Computed values

Within DFT-r2SCAN, Sc₃MgAl₁₂ intermetallic (P4/mmm, tetragonal) is found to have a cell volume (Z = 1) of 273.8 Å³ and a volume per atom of 17.11 Å³.